Simulation summary

| crystal | symmetry | functional | remark | result |
|---|---|---|---|---|
| trigonal FeRuIr | P3m1 | r2SCAN meta-GGA | - | largest atomic magnetic moment 2.99 Bohr magnetons; magnetization 0.00 T; magnitude of the spin polarisation of the Fermi-level density of states 0.00 %; energetic preference for ferromagnetism over the lowest-lying alternative ordering -30 meV per magnetic atom |
| NaMg5Ni2O8 | R-3m | r²SCAN+U | the magnetic order is undecided | largest atomic magnetic moment 1.48 Bohr magnetons; magnetization 0.00 T; magnitude of the spin polarisation of the Fermi-level density of states 0.00 %; energetic preference for ferromagnetism over the lowest-lying alternative ordering 0.0 meV per magnetic atom |
| monoclinic La$_{3}$Co$_{2}$NbO$_{9}$ | P2$_{1}$/c | r²SCAN+U | - | largest atomic magnetic moment 2.57 Bohr magnetons; magnetization 0.00 T; energetic preference for ferromagnetism over the lowest-lying alternative ordering -38 meV per magnetic atom |
| rhombohedral CoSn | R-3m | r2SCAN meta-GGA | the magnetic order is undecided | largest atomic magnetic moment 1.67 Bohr magnetons; magnetization 0.47 T; magnitude of the spin polarisation of the Fermi-level density of states 6 %; energetic preference for ferromagnetism over the lowest-lying alternative ordering 4 meV per magnetic atom |